DFT (r2SCAN) predicts that Ti6RhPd5 (Immm) has a volume of the conventional unit cell (Z = 2) of 367.7 Å³.